Computed values

Compound  Symmetry  Case  Method  Result
CuS₂O₇  P-1  -  r²SCAN  vibrational entropy at 50 K 18 J/(mol K); vibrational entropy at 100 K 53 J/(mol K); vibrational entropy at 200 K 120 J/(mol K); vibrational entropy at 298 K 177 J/(mol K); vibrational entropy at 600 K 307 J/(mol K); vibrational entropy at 1000 K 422 J/(mol K)
NbW2MoS8  Pmm2  +1.2% shear strain between [001] and [100]  PBEsol+DMFT  electronic specific heat coefficient 6.77 mJ/(mol K²)